First-principles data

crystal; space group; method; result
Nb-Au compound Nb4Au; Fmmm; DFT (PBEsol); conventional cell volume (20 atoms) 346.2 Å³
calcium beryllium germanide CaBe2Ge2; P-3m1; r2SCAN meta-GGA; volume of the unit cell (5 atoms) 89.80 Å³